CaFeVP<sub>4</sub>O<sub>14</sub> (P1, triclinic); r²SCAN+U; stiffness coefficient c<sub>44</sub>: 59.4 GPa; stiffness coefficient c<sub>55</sub>: 56.0 GPa; stiffness coefficient c<sub>66</sub>: 29.9 GPa; stiffness coefficient c<sub>14</sub>: -5.7 GPa; stiffness coefficient c<sub>15</sub>: -3.2 GPa; stiffness coefficient c<sub>16</sub>: 10.2 GPa